Computed values

PbPtF6 [R-3m], temperature: 600, doping: 21 by r²SCAN's bands with HSE06's correction to the gap (with spin-orbit coupling) -> calculated signed energy gap E<sub>g</sub> including SOC (negative for overlapping bands) 3.54 eV
cubic cesium platinum iodide [Fm-3m, #225], temperature: 300, doping: 20 by r²SCAN's bands with HSE06's correction to the gap (with spin-orbit coupling) -> calculated signed energy gap E<sub>g</sub> including SOC (negative for overlapping bands) 1.06 eV
AgAl2PSe2 [I-4m2], temperature: 300, doping: 19 by r²SCAN's bands with HSE06's correction to the gap (with spin-orbit coupling) -> calculated signed energy gap E<sub>g</sub> including SOC (negative for overlapping bands) 2.19 eV